Simulation summary

Y₂I₃ (C2/m, monoclinic); DFT-HSE06; computed VBM–CBM gap 0.95 eV
ordered Zr₀.₇₅Ti₀.₂₅O₂ (I4̄2m, tetragonal), Cd in an interstitial position (Cdᵢ); r2SCAN, against HSE06's band edges; donor CTL below the CB minimum 0.36 eV; distance of the deepest charge transition level from the closer band edge 1.09 eV
Sr3FeWMoO9 (P4mm), wavelength: 555, thickness: 200; DFT-r2SCAN; plasma energy (minimum over polarisation directions) 0.00 eV; principal plasma energy ratio ħω_p,mid/ħω_p,max 1; width of the transparency window above the lowest plasmon 0.00 eV; reflectance R at λ = 555 nm 13 %; −Re(ε)/Im(ε) at a wavelength of 555 nm 0.00; perceptual lightness L* 44
ordered Sn₀.₁₂₅Ge₀.₅Si₀.₃₇₅ (Amm2, orthorhombic); r2SCAN+rVV10; cell volume per atom 22.8 Å³ per atom